First-principles data

formula; symmetry; method; result
Ir2NbSrTi; I-4m2; r2SCAN; "interband ε2 (0.5 eV) 57; interband ε2 (0.75 eV) 40; interband ε2 (1 eV) 20; interband ε2 (1.25 eV) 14; interband ε2 (1.5 eV) 16; interband ε2 (2 eV) 15"
TaZn8; I4/mmm; r2SCAN; "interband ε2 (3 eV) 26; interband ε2 (5 eV) 7.5"
CdPdPr; P-62m; r2SCAN; "interband ε2 (0.5 eV) 97; interband ε2 (0.75 eV) 55; interband ε2 (1 eV) 35; interband ε2 (1.25 eV) 19; interband ε2 (1.5 eV) 17; interband ε2 (2 eV) 16"
Ge2Pt3Sn2; C2/m; r2SCAN; "interband ε2 (3 eV) 12; interband ε2 (5 eV) 7.9"